Computed values

- TiRhIr2 (space group P4/mmm, #123): DFT-r2SCAN energy above hull 0.0 meV/atom, cohesive energy 6.84 eV/atom, states at Fermi level 0.69 per eV per atom, unenhanced Sommerfeld coefficient 6.52 mJ/(mol K²), density 15.69 g/cm³, formation energy with spin-orbit coupling -0.751 eV/atom
- SrMg2Ag9 (space group R-3m, #166): DFT-r2SCAN energy above hull 52 meV/atom, cohesive energy 2.70 eV/atom, states at Fermi level 0.25 per eV per atom, unenhanced Sommerfeld coefficient 7.1 mJ/(mol K²), density 7.52 g/cm³
- Pd2CuGa6 (space group P-3m1, #164): DFT-r2SCAN energy above hull 10 meV/atom, cohesive energy 3.57 eV/atom, states at Fermi level 0.30 per eV per atom, unenhanced Sommerfeld coefficient 6.48 mJ/(mol K²), density 7.63 g/cm³
- Eu4LuSn3S12 (space group Pmc21): DFT-r2SCAN energy above hull 0.0 meV/atom, cohesive energy 4.48 eV/atom, states at Fermi level 0.81 per eV per atom, unenhanced Sommerfeld coefficient 38.4 mJ/(mol K²), density 5.58 g/cm³, formation energy with spin-orbit coupling -1.566 eV/atom [measured: Eu4LuSn3S12 (orthorhombic): density 5.595 g/cm³ (calculated from X-ray cell)]
- Sc2Sn (space group Pnma): DFT-r2SCAN energy above hull 43 meV/atom, cohesive energy 4.40 eV/atom, states at Fermi level 0.71 per eV per atom, unenhanced Sommerfeld coefficient 5.01 mJ/(mol K²), density 5.02 g/cm³, formation energy with spin-orbit coupling -0.630 eV/atom
- Am4Cm6O19 (space group Cm, #8): DFT-r2SCAN energy above hull 18 meV/atom, cohesive energy 6.11 eV/atom, states at Fermi level 0.33 per eV per atom, unenhanced Sommerfeld coefficient 0.95 ×10⁻⁴ k_B/K per atom, density 11.47 g/cm³, net moment 58 μB per formula unit
- Li3AuGa2 (space group I41/amd, #141): DFT-r2SCAN energy above hull 0.0 meV/atom, cohesive energy 2.80 eV/atom, states at Fermi level 0.25 per eV per atom, unenhanced Sommerfeld coefficient 3.48 mJ/(mol K²), density 6.74 g/cm³, formation energy with spin-orbit coupling -0.504 eV/atom
- MgIrB (space group P6222, #180): DFT-r2SCAN energy above hull 0.0 meV/atom, cohesive energy 5.51 eV/atom, states at Fermi level 0.24 per eV per atom, unenhanced Sommerfeld coefficient 1.71 mJ/(mol K²), density 9.97 g/cm³, formation energy with spin-orbit coupling -0.487 eV/atom
- Sr4TlSn3 (space group Pmm2, #25): DFT-r2SCAN energy above hull 0.0 meV/atom, cohesive energy 3.12 eV/atom, states at Fermi level 0.26 per eV per atom, unenhanced Sommerfeld coefficient 4.80 mJ/(mol K²), density 5.36 g/cm³, formation energy with spin-orbit coupling -0.754 eV/atom
- LaNi4Ge (space group Cmmm, #65): DFT-r2SCAN energy above hull 0.0 meV/atom, cohesive energy 4.82 eV/atom, states at Fermi level 0.71 per eV per atom, unenhanced Sommerfeld coefficient 10.08 mJ/(mol K²), density 8.50 g/cm³
- Rb3Cu2NiBr8 (space group P21/m): r2SCAN+U+rVV10 energy above hull 58 meV/atom, states at Fermi level 0.30 per eV per atom, unenhanced Sommerfeld coefficient 9.9 mJ/(mol K²), density 4.20 g/cm³
- ScZrIrCu (space group F-43m, #216): DFT-r2SCAN energy above hull 31 meV/atom, cohesive energy 5.84 eV/atom, states at Fermi level 0.72 per eV per atom, unenhanced Sommerfeld coefficient 6.76 mJ/(mol K²), density 9.46 g/cm³, formation energy with spin-orbit coupling -0.659 eV/atom
- Ti9In3C2 (space group P-3m1, #164): DFT-r2SCAN energy above hull 19 meV/atom, cohesive energy 5.11 eV/atom, states at Fermi level 0.69 per eV per atom, unenhanced Sommerfeld coefficient 22.8 mJ/(mol K²), density 5.89 g/cm³
- LaAuGa6 (space group P4/mmm, #123): DFT-r2SCAN energy above hull 0.0 meV/atom, cohesive energy 3.52 eV/atom, states at Fermi level 0.22 per eV per atom, unenhanced Sommerfeld coefficient 4.08 mJ/(mol K²), density 7.95 g/cm³, formation energy with spin-orbit coupling -0.484 eV/atom
- Zr2Ag (space group Cmcm, #63): DFT-r2SCAN energy above hull 78 meV/atom, cohesive energy 4.77 eV/atom, states at Fermi level 1.05 per eV per atom, unenhanced Sommerfeld coefficient 7.41 mJ/(mol K²), density 7.65 g/cm³
- GaCr5Se8 (space group F-43m, #216): DFT-r2SCAN energy above hull 6 meV/atom, cohesive energy 3.70 eV/atom, states at Fermi level 0.05 per eV per atom, unenhanced Sommerfeld coefficient 1.5 mJ/(mol K²), density 5.34 g/cm³